compound, symmetry, functional, result
Ti3Nb2V2, C2/m, MACE-MPA-0 (machine-learned potential), volume of the unit cell 229.0 Å³; number of atoms in the cell 14
Ta2CSi, Pmm2, MACE-MPA-0 (machine-learned potential), volume of the unit cell (Z = 1) 57.95 Å³
Ti3O, P-31c, r²SCAN, volume of the unit cell 216.0 Å³; number of atoms in the cell 16
Ca3Al2N4, C2/m, r²SCAN, volume of the unit cell 252.4 Å³; number of atoms in the cell 18; volume per atom 14.02 Å³
Cu2ZnSnSe3Te, Cm, PBEsol, volume of the unit cell (16 atoms) 382.6 Å³; volume per atom 23.91 Å³
monoclinic TiO, -, PBEsol, volume of the unit cell (20 atoms) 209.2 Å³
BeCd2Zn5Te8, R3m, r²SCAN, "volume of the unit cell (hexagonal axes, 48 atoms) 1412 Å³"
La8MgHf4O20, Pm, r²SCAN, volume of the unit cell 530.6 Å³; number of atoms in the cell 33; volume per atom 16.08 Å³